First-principles data

InOSc2Zr (#123) | r²SCAN | ΔE_hull: 78 meV per atom | cohesive energy: 5.29 eV per atom | electronic density of states at the Fermi level N(EF): 0.65 per eV per atom | Sommerfeld constant without mass enhancement: 7.65 mJ/(mol K²) | density: 5.85 g/cm^3
Ca3Ir2Si3 (#62) | r²SCAN | ΔE_hull: 31 meV per atom | cohesive energy: 5.13 eV per atom | electronic density of states at the Fermi level N(EF): 0.54 per eV per atom | Sommerfeld constant without mass enhancement: 10.08 mJ/(mol K²) | density: 6.00 g/cm^3 | formation enthalpy with spin-orbit coupling: -0.809 eV per atom
SbSc4Si (#11) | r²SCAN | ΔE_hull: 90 meV per atom | cohesive energy: 4.61 eV per atom | electronic density of states at the Fermi level N(EF): 0.68 per eV per atom | Sommerfeld constant without mass enhancement: 9.60 mJ/(mol K²) | density: 4.20 g/cm^3 | formation enthalpy with spin-orbit coupling: -0.719 eV per atom
La3Pd2Sn4 (#12) | r²SCAN | ΔE_hull: 19 meV per atom | cohesive energy: 4.57 eV per atom | electronic density of states at the Fermi level N(EF): 0.52 per eV per atom | Sommerfeld constant without mass enhancement: 10.98 mJ/(mol K²) | density: 7.43 g/cm^3 | formation enthalpy with spin-orbit coupling: -0.900 eV per atom
CuTe4Y2 (#227) | r2SCAN+rVV10 | ΔE_hull: 91 meV per atom | cohesive energy: 4.40 eV per atom | electronic density of states at the Fermi level N(EF): 0.39 per eV per atom | Sommerfeld constant without mass enhancement: 6.51 mJ/(mol K²) | density: 5.62 g/cm^3 | formation enthalpy with spin-orbit coupling: -1.135 eV per atom
Mg5Rh6Zr (#65) | r²SCAN | ΔE_hull: 0.0 meV per atom | cohesive energy: 4.54 eV per atom | electronic density of states at the Fermi level N(EF): 0.39 per eV per atom | Sommerfeld constant without mass enhancement: 11.0 mJ/(mol K²) | density: 7.56 g/cm^3
Sr5CaAg2 (Immm) | r²SCAN | ΔE_hull: 60 meV per atom | cohesive energy: 2.20 eV per atom | electronic density of states at the Fermi level N(EF): 0.76 per eV per atom | Sommerfeld constant without mass enhancement: 14.24 mJ/(mol K²) | density: 3.33 g/cm^3
Y2WMoC3 (Cm) | r²SCAN | ΔE_hull: 27 meV per atom | cohesive energy: 6.79 eV per atom | electronic density of states at the Fermi level N(EF): 0.38 per eV per atom | Sommerfeld constant without mass enhancement: 6.23 mJ/(mol K²) | density: 7.87 g/cm^3 | formation enthalpy with spin-orbit coupling: -0.403 eV per atom
SrRh2Zn3 (P6/mmm) | r²SCAN | ΔE_hull: 0.0 meV per atom | cohesive energy: 3.31 eV per atom | electronic density of states at the Fermi level N(EF): 0.22 per eV per atom | Sommerfeld constant without mass enhancement: 3.12 mJ/(mol K²) | density: 7.61 g/cm^3
Cu6ScY5 (#71) | r²SCAN | ΔE_hull: 27 meV per atom | cohesive energy: 4.22 eV per atom | electronic density of states at the Fermi level N(EF): 0.54 per eV per atom | Sommerfeld constant without mass enhancement: 15.4 mJ/(mol K²) | density: 5.99 g/cm^3
PuRb2SnTe4 (#10) | r2SCAN+rVV10 | ΔE_hull: 46 meV per atom | cohesive energy: 3.39 eV per atom | electronic density of states at the Fermi level N(EF): 0.59 per eV per atom | Sommerfeld constant without mass enhancement: 11.12 mJ/(mol K²) | density: 5.74 g/cm^3 | formation enthalpy with spin-orbit coupling: -1.026 eV per atom
As4Ba3Pd4 (#12) | r²SCAN | ΔE_hull: 14 meV per atom | cohesive energy: 4.05 eV per atom | electronic density of states at the Fermi level N(EF): 0.48 per eV per atom | Sommerfeld constant without mass enhancement: 12.4 mJ/(mol K²) | density: 7.26 g/cm^3
CrGd2H2N2 (#139) | r²SCAN | ΔE_hull: 0.0 meV per atom | cohesive energy: 4.81 eV per atom | electronic density of states at the Fermi level N(EF): 0.13 per eV per atom | Sommerfeld constant without mass enhancement: 2.17 mJ/(mol K²) | density: 8.19 g/cm^3
Au2MnPd4 (#1) | r²SCAN | ΔE_hull: 26 meV per atom | cohesive energy: 4.03 eV per atom | electronic density of states at the Fermi level N(EF): 0.41 per eV per atom | Sommerfeld constant without mass enhancement: 6.72 mJ/(mol K²) | density: 13.26 g/cm^3 | formation enthalpy with spin-orbit coupling: -0.257 eV per atom
Co2InMg6 (#71) | r²SCAN | ΔE_hull: 96 meV per atom | cohesive energy: 2.41 eV per atom | electronic density of states at the Fermi level N(EF): 0.39 per eV per atom | Sommerfeld constant without mass enhancement: 8.28 mJ/(mol K²) | density: 3.65 g/cm^3
Sc2TiZn6 (#191) | r²SCAN | ΔE_hull: 30 meV per atom | cohesive energy: 2.73 eV per atom | electronic density of states at the Fermi level N(EF): 0.53 per eV per atom | Sommerfeld constant without mass enhancement: 11.25 mJ/(mol K²) | density: 5.99 g/cm^3
Au2CaMgZn (#119) | r²SCAN | ΔE_hull: 26 meV per atom | cohesive energy: 3.04 eV per atom | electronic density of states at the Fermi level N(EF): 0.44 per eV per atom | Sommerfeld constant without mass enhancement: 5.25 mJ/(mol K²) | density: 8.34 g/cm^3 | formation enthalpy with spin-orbit coupling: -0.632 eV per atom
Al16Ni3Y4 (#123) | r²SCAN | ΔE_hull: 35 meV per atom | cohesive energy: 4.33 eV per atom | electronic density of states at the Fermi level N(EF): 0.23 per eV per atom | Sommerfeld constant without mass enhancement: 12.4 mJ/(mol K²) | density: 3.98 g/cm^3
AlCo2Ta2 (#127) | r²SCAN | ΔE_hull: 164 meV per atom | cohesive energy: 6.03 eV per atom | electronic density of states at the Fermi level N(EF): 0.34 per eV per atom | Sommerfeld constant without mass enhancement: 4.00 mJ/(mol K²) | density: 11.69 g/cm^3 | formation enthalpy with spin-orbit coupling: -0.241 eV per atom
Ag4Al2MgY (#166) | r²SCAN | ΔE_hull: 87 meV per atom | cohesive energy: 3.28 eV per atom | electronic density of states at the Fermi level N(EF): 0.43 per eV per atom | Sommerfeld constant without mass enhancement: 8.16 mJ/(mol K²) | density: 6.67 g/cm^3
Al8CaPd4 (#139) | r²SCAN | ΔE_hull: 33 meV per atom | cohesive energy: 4.33 eV per atom | electronic density of states at the Fermi level N(EF): 0.26 per eV per atom | Sommerfeld constant without mass enhancement: 7.9 mJ/(mol K²) | density: 5.39 g/cm^3
In2PdYb (#63) | r²SCAN | ΔE_hull: 0.0 meV per atom | cohesive energy: 3.46 eV per atom | electronic density of states at the Fermi level N(EF): 0.73 per eV per atom | Sommerfeld constant without mass enhancement: 6.88 mJ/(mol K²) | density: 9.48 g/cm^3 | formation enthalpy with spin-orbit coupling: -0.731 eV per atom
Hg2Mg2Rh (#139) | r²SCAN | ΔE_hull: 12 meV per atom | cohesive energy: 2.27 eV per atom | electronic density of states at the Fermi level N(EF): 0.33 per eV per atom | Sommerfeld constant without mass enhancement: 3.85 mJ/(mol K²) | density: 9.76 g/cm^3 | formation enthalpy with spin-orbit coupling: -0.327 eV per atom
As2CoMn (#164) | r²SCAN | ΔE_hull: 3 meV per atom | cohesive energy: 3.76 eV per atom | electronic density of states at the Fermi level N(EF): 0.32 per eV per atom | Sommerfeld constant without mass enhancement: 2.96 mJ/(mol K²) | density: 7.09 g/cm^3